First-principles data

Q: What does MACE-MPA-0 (machine-learned potential) give for VPdS2 in P-6m2, hexagonal (remark: without LO-TO splitting)?
A: The highest zone-center phonon frequency is 406 cm-1.

Q: What does hybrid DFT (HSE06) give for Cu6Al2B in Fm-3m?
A: The density of states within about 0.2 eV of the Fermi level is 0.184 states/eV per atom.

Task: estimate the r2SCAN+U result for AgCuCo2F8 in Cmmm, orthorhombic (remark: has imaginary modes; may be too low, without LO-TO splitting).
Answer: highest phonon frequency 502 cm-1

Q: What does r2SCAN+rVV10 give for the In(001)/1L-MoS2 junction?
A: The unrelaxed work of separation is 0.427 J/m², the spacing is 3.104 Å, the work function of the contact is 4.083 eV and the change of vacuum level on adding the sheet is 0.517 eV.

Task: estimate the DFT (r2SCAN) result for Sr2UCu2S5 in C2/m (+1% uniaxial strain along [001]).
Answer: net magnetic moment 0.2 μB/atom

Q: What does DFT (r2SCAN) give for Zn3CdAl2P2N8 in P1?
A: The calculated band gap is 2.6 eV.

Q: What does r2SCAN+SOC give for holes in Sr2GaGeN in P21/m, monoclinic (remark: The undoped crystal's own electrons and holes change the coefficient by 10 μV/K or more up to 10¹⁸ per cm³ at 300 K, up to 10¹⁹ at 600 K and up to 10²⁰ at 900 K, and the second set's often at heavier doping and lower temperature too. Those values hang on the gap, and on giving electrons and holes the same relaxation time. r2SCAN usually makes a gap too narrow. HSE06 gives these bands a gap of 0.50 eV)?
A: The Seebeck coefficient at 300 K (doping 1e+18 per cm³) is 372 μV/K, the Seebeck coefficient at 300 K (doping 1e+19 per cm³) is 230 μV/K, the Seebeck coefficient at 300 K (doping 1e+20 per cm³) is 88 μV/K and the Seebeck coefficient at 300 K (doping 1e+21 per cm³) is 15 μV/K.

Q: What does DFT (r2SCAN) give for Nb5Te4 in I4/m, tetragonal?
A: The calculated band gap is 0.0 eV.

Q: What does r2SCAN+rVV10 give for CrMoSe2S2 in P-6m2 (at 300 K)?
A: The cubic forces at classical thermal displacements percent of harmonic is 14, the four phonon percent of heat carrying phonons scattering is 3 and the tunnelling percent of conductivity is 0.00.

Q: What does DFT (r2SCAN) give for Hf2Rh3Pd3 in Pmmm, orthorhombic?
A: The net magnetic moment is 0.1 μB/atom.

Task: estimate the DFT (r2SCAN) result for LiGaSi in F-43m, cubic.
Answer: calculated least direct gap 1.76 eV

Q: What does DFT (r2SCAN) give for Sc8Ge3PTe4 in R-3m, rhombohedral?
A: The interband ε2 (0.5 eV) is 0.96, the interband ε2 (0.75 eV) is 2.9, the interband ε2 (1 eV) is 8.7, the interband ε2 (1.25 eV) is 13, the interband ε2 (1.5 eV) is 16 and the interband ε2 (2 eV) is 14.